First-principles data

According to PET-OMAD-S (machine-learned potential), GeHfO3 (R3m, rhombohedral) has a volume of the unit cell (hexagonal axes) of 207.6 Å³, a number of formula units Z of 3 and a volume per atom of 13.84 Å³. According to PBEsol, Zr3W2 (I4/mmm, tetragonal) has a volume of the unit cell of 190.7 Å³ and a number of atoms in the cell of 10. According to r2SCAN, HoPt2Si2 (P4/nmm, tetragonal) has a volume of the unit cell (10 atoms) of 169.9 Å³. According to r²SCAN+rVV10, BaPbHf2O6 (Cm, monoclinic) has a volume of the unit cell of 312.5 Å³ and a number of atoms in the cell of 20. At the PBE level, Ca6LaCu3 (P6_3mc, hexagonal) shows a volume of the unit cell (20 atoms) of 619.4 Å³. At the optB86b-vdW level, LaBi2Te4I (R3m, rhombohedral) shows a volume of the unit cell (hexagonal axes) of 903.8 Å³, a number of formula units Z of 3 and a volume per atom of 37.66 Å³. At the PET-MAD-S 1.6 (machine-learned potential) level, Y3HfZr2P6 (C2/m, monoclinic) shows a volume of the unit cell of 489.9 Å³ and a number of atoms in the cell of 24. At the WC level, half-Heusler NbIrGe (F-43m, cubic) shows a volume of the unit cell of 211.9 Å³ and a number of atoms in the cell of 12. At the MACE-MPA-0 (machine-learned potential) level, NaLuO2 (I4_1/amd, tetragonal) shows a volume of the unit cell (Z = 4) of 208.1 Å³. According to PET-OMAD-S (machine-learned potential), rock-salt CdS (Fm-3m) has a volume of the unit cell (8 atoms) of 157.8 Å³. At the r²SCAN+rVV10 level, As4S3 (R3m, rhombohedral) shows a volume of the unit cell (hexagonal axes, Z = 3) of 543.7 Å³ and a volume per atom of 25.89 Å³. At the MACE-MPA-0 (machine-learned potential) level, FeMn3Al2 (P4/mmm) shows a volume of the unit cell of 73.60 Å³, a number of atoms in the cell of 6 and a volume per atom of 12.27 Å³. According to r²SCAN+rVV10, KIBr2Cl2 (Ima2, orthorhombic) has a volume of the unit cell of 797.0 Å³ and a number of formula units Z of 4. According to MACE-MPA-0 (machine-learned potential), Cr2RhN (R3m) has a volume of the unit cell (hexagonal axes, Z = 3) of 126.2 Å³ and a volume per atom of 10.52 Å³. At the r2SCAN level, TiNb3 (P4/mmm, tetragonal) shows a volume of the unit cell (Z = 1) of 71.20 Å³ and a volume per atom of 17.80 Å³. At the PET-MAD-S 1.6 (machine-learned potential) level, LaYTl2S4 (P2/m, monoclinic) shows a volume of the unit cell of 222.7 Å³ and a number of formula units Z of 1. At the r2SCAN level, α-Ga4GeO8 (C2/m, monoclinic) shows a volume of the unit cell of 284.3 Å³, a number of atoms in the cell of 26 and a volume per atom of 10.93 Å³. At the r²SCAN+SOC level, Pt5CdSi (P4/mmm, tetragonal) shows a volume of the unit cell (Z = 1) of 110.8 Å³. At the LDA level, WMoS2Se2 (P-6m2, hexagonal) shows a volume of the unit cell of 109.9 Å³, a number of atoms in the cell of 6 and a volume per atom of 18.31 Å³. At the r2SCAN level, CaTiGeO5 (C2/c, monoclinic) shows a volume of the unit cell (32 atoms) of 389.1 Å³. According to r²SCAN+U, Sr12Fe7WO28 (P4mm, tetragonal) has a volume of the unit cell (48 atoms) of 613.0 Å³ and a volume per atom of 12.77 Å³. According to PET-OMat-S (machine-learned potential), Fe2CoNi (Pmmm, orthorhombic) has a volume of the unit cell (Z = 1) of 41.64 Å³. According to r²SCAN+rVV10, Ba2(PO4)Br (Pbcm, orthorhombic) has a volume of the unit cell (Z = 4) of 606.1 Å³. According to r2SCAN, Sr2ZrTiO6 (P4/mmm, tetragonal) has a volume of the unit cell of 132.0 Å³ and a number of formula units Z of 1.